Computed values

Mg<sub>4</sub>HfAu<sub>5</sub> [P4/mmm, No. 123]; r2SCAN; E_above_hull 19 meV/atom; energy of cohesion 3.62 eV/atom; Fermi-level density of states 0.34 per eV per atom; γ<sub>band</sub> 8.1 mJ/(mol K²); ρ 11.72 g/cc; ΔE<sub>f</sub> with SOC -0.598 eV/atom
LaCo<sub>3</sub> [R-3m, No. 166]; r2SCAN; E_above_hull 0.0 meV/atom; energy of cohesion 4.56 eV/atom; Fermi-level density of states 0.81 per eV per atom; γ<sub>band</sub> 7.60 mJ/(mol K²); ρ 7.24 g/cc
InTa<sub>2</sub>Se<sub>4</sub> [Imm2, No. 44]; r²SCAN+rVV10; E_above_hull 3 meV/atom; energy of cohesion 5.13 eV/atom; Fermi-level density of states 0.37 per eV per atom; γ<sub>band</sub> 6.09 mJ/(mol K²); ρ 7.72 g/cc; ΔE<sub>f</sub> with SOC -0.822 eV/atom
NiPt<sub>3</sub> [Pnma, No. 62]; r2SCAN; E_above_hull 56 meV/atom; energy of cohesion 5.47 eV/atom; Fermi-level density of states 0.95 per eV per atom; γ<sub>band</sub> 8.96 mJ/(mol K²); ρ 18.49 g/cc; ΔE<sub>f</sub> with SOC -0.036 eV/atom
MgFeSn<sub>4</sub> [I4/mcm, No. 140]; r2SCAN; E_above_hull 141 meV/atom; energy of cohesion 3.16 eV/atom; Fermi-level density of states 0.26 per eV per atom; γ<sub>band</sub> 3.60 mJ/(mol K²); ρ 6.94 g/cc; ΔE<sub>f</sub> with SOC 0.078 eV/atom
Y<sub>8</sub>Pt<sub>3</sub>Se<sub>4</sub>S [R-3m, No. 166]; r2SCAN; E_above_hull 52 meV/atom; energy of cohesion 5.72 eV/atom; Fermi-level density of states 0.66 per eV per atom; γ<sub>band</sub> 25.0 mJ/(mol K²); ρ 7.04 g/cc; ΔE<sub>f</sub> with SOC -1.772 eV/atom
Sc<sub>2</sub>IrPt [Fm-3m, No. 225]; r2SCAN; E_above_hull 35 meV/atom; energy of cohesion 6.40 eV/atom; Fermi-level density of states 0.50 per eV per atom; γ<sub>band</sub> 4.68 mJ/(mol K²); ρ 11.55 g/cc; ΔE<sub>f</sub> with SOC -1.161 eV/atom
CoFeSe<sub>4</sub> [P2<sub>1</sub>/c, No. 14]; r2SCAN; E_above_hull 44 meV/atom; energy of cohesion 3.53 eV/atom; Fermi-level density of states 0.28 per eV per atom; γ<sub>band</sub> 4.02 mJ/(mol K²); ρ 7.21 g/cc
In<sub>2</sub>GaSn [P4/mmm, No. 123]; r2SCAN; E_above_hull 120 meV/atom; energy of cohesion 2.60 eV/atom; Fermi-level density of states 0.45 per eV per atom; γ<sub>band</sub> 4.24 mJ/(mol K²); ρ 7.03 g/cc; ΔE<sub>f</sub> with SOC 0.121 eV/atom
Mn<sub>3</sub>Pd<sub>20</sub>P<sub>6</sub> [Fm-3m, No. 225]; r2SCAN; E_above_hull 2 meV/atom; energy of cohesion 4.38 eV/atom; Fermi-level density of states 0.29 per eV per atom; γ<sub>band</sub> 20.0 mJ/(mol K²); ρ 9.53 g/cc
Eu<sub>2</sub>Ta<sub>2</sub>O<sub>7</sub> [Cmcm, No. 63]; r2SCAN; E_above_hull 0.0 meV/atom; energy of cohesion 6.95 eV/atom; Fermi-level density of states 0.44 per eV per atom; γ<sub>band</sub> 11.4 mJ/(mol K²); ρ 8.50 g/cc; ΔE<sub>f</sub> with SOC -3.302 eV/atom
Pd2ZnIn4 [R-3m]; r2SCAN; E_above_hull 79 meV/atom; energy of cohesion 3.11 eV/atom; Fermi-level density of states 0.39 per eV per atom; γ<sub>band</sub> 6.44 mJ/(mol K²); ρ 8.19 g/cc
zirconium disilicide (ZrSi2) [P6<sub>2</sub>22, No. 180]; r2SCAN; E_above_hull 169 meV/atom; energy of cohesion 5.50 eV/atom; Fermi-level density of states 0.40 per eV per atom; γ<sub>band</sub> 2.79 mJ/(mol K²); ρ 4.91 g/cc [observed: ZrSi2 (C49, Cmcm): density = 4.9 g/cm³ (x-ray)]
Ag<sub>2</sub>InGeSe<sub>4</sub> [Pmn2<sub>1</sub>, No. 31]; r²SCAN+rVV10; E_above_hull 96 meV/atom; energy of cohesion 3.27 eV/atom; Fermi-level density of states 0.16 per eV per atom; γ<sub>band</sub> 3.04 mJ/(mol K²); ρ 5.62 g/cc
Na2Pd2US4 [C2/m, No. 12]; r2SCAN; E_above_hull 94 meV/atom; energy of cohesion 4.24 eV/atom; Fermi-level density of states 0.12 per eV per atom; γ<sub>band</sub> 2.52 mJ/(mol K²); ρ 5.65 g/cc; ΔE<sub>f</sub> with SOC -1.171 eV/atom
Ra<sub>4</sub>LuIr<sub>3</sub>O<sub>12</sub> [R-3m, No. 166]; r2SCAN; E_above_hull 0.0 meV/atom; energy of cohesion 5.47 eV/atom; Fermi-level density of states 0.37 per eV per atom; γ<sub>band</sub> 17.4 mJ/(mol K²); ρ 10.25 g/cc; ΔE<sub>f</sub> with SOC -2.200 eV/atom